DFT results

We ran r2SCAN+rVV10 on AlCuGeTe$_{4}$ in No. 82 and found that its vibrational contribution to the free energy at 50 K is 26 meV per atom, its vibrational contribution to the free energy at 100 K is 20 meV per atom, its vibrational contribution to the free energy at 200 K is -5 meV per atom, its vibrational contribution to the free energy at 298 K is -41 meV per atom, its vibrational contribution to the free energy at 600 K is -195 meV per atom and its vibrational contribution to the free energy at 1000 K is -457 meV per atom. We ran r2SCAN+U on Li$_{3}$Nb$_{2}$O$_{6}$V in No. 12 and found that its ⟨V$_{Bader}$⟩(Li) is 3.0 Å^3, its ⟨V$_{Bader}$⟩(Nb) is 10.9 Å^3, its ⟨V$_{Bader}$⟩(V) is 7.8 Å^3 and its ⟨V$_{Bader}$⟩(O) is 12.6 Å^3. We ran r2SCAN+rVV10 on bcc V(100) grown on rock-salt MgO(100) and found that its shortest interatomic distance across the interface is 2.10 Å and its interface dipole is 2.55 eV. We ran r2SCAN+U on MoO$_{2}$V in No. 7 and found that its mean force-constant self-term for V is 271 N/m, its mean force-constant self-term for Mo is 150 N/m and its mean force-constant self-term for O is 207 N/m. When BaSn(BO3)2 in R-3 is calculated with r2SCAN, the r2SCAN band gap before spin-orbit correction is 4.57 eV. We ran r2SCAN+rVV10 on FrIn3Cl8 in P-3m1 and found that its shortest In–Cl bond length is 2.36 Å and its shortest Fr–Cl bond length is 3.57 Å. We ran r2SCAN on O₄PrSb in #14 and found that its bulk-to-shear modulus ratio is 3.76, its longitudinal sound velocity v$_{L}$ is 5.60 km/s, its transverse elastic wave velocity v$_{t}$ is 2.48 km/s, its Debye sound velocity v$_{D}$ is 2.80 km/s, its Debye temperature (Θ$_{D}$) is 350 K and its minimum lattice contribution to the thermal conductivity is 1.0 W/m·K. When Ca$_{3}$PSb in No. 59 (for T = 300 K) is calculated with r2SCAN+rVV10, the median mean free path of heat carriers is 7.1 nm, the κ-weighted median phonon speed is 2.4 km/s and the median phonon lifetime (heat-carrying modes) is 3.5 ps.